First-principles data

rhombohedral KInI₃ [R3, #146]
functional: PET-MAD-S 1.6+D3(BJ) (machine-learned potential)
unit-cell volume (hexagonal axes, 30 atoms): 1272 Å³

monoclinic Cd₄Se₂STe [Cm, #8]
functional: PET-OMAD-S+D3(BJ) (machine-learned potential)
unit-cell volume: 443.5 Å³
number of atoms in the cell: 16

monoclinic Pb₃Si₂Ge [Cm, #8]
functional: hybrid DFT (HSE06)
unit-cell volume (12 atoms): 360.2 Å³

rhombohedral potassium chlorate(V) [R3m, #160]
functional: hybrid DFT (HSE06)
unit-cell volume (hexagonal axes): 262.2 Å³
number of formula units Z: 3

hexagonal Na₂ZnNbO₄ [P-6m2, #187]
functional: DFT-PBE
unit-cell volume (Z = 1): 114.7 Å³

CaCoPd2Ga4 [R-3m]
functional: DFT-PBEsol
unit-cell volume (hexagonal axes, 24 atoms): 397.1 Å³

Mo3S5Se [Cm]
functional: PET-OMat-S+D3(BJ) (machine-learned potential)
unit-cell volume: 320.1 Å³
number of formula units Z: 2

tetragonal Sc₄AsTe₂Se [I4/mmm, #139]
functional: MACE-MPA-0 (machine-learned potential)
unit-cell volume: 373.4 Å³
number of atoms in the cell: 16

cubic Ag₃Sb [Pm-3m, #221]
functional: PET-OMat-S (machine-learned potential)
unit-cell volume (Z = 1): 78.87 Å³
volume per atom: 19.72 Å³

orthorhombic nickel monosilicide [Pmmn, #59]
functional: TPSS
unit-cell volume (Z = 2): 45.16 Å³

orthorhombic HfZrO₃S [Pmm2, #25]
functional: MACE-MPA-0+D3(BJ) (machine-learned potential)
unit-cell volume (6 atoms): 87.30 Å³
volume per atom: 14.55 Å³

hexagonal Mn₄AlC₃ [P6₃/mmc, #194]
functional: DFT (r2SCAN)
unit-cell volume (16 atoms): 161.6 Å³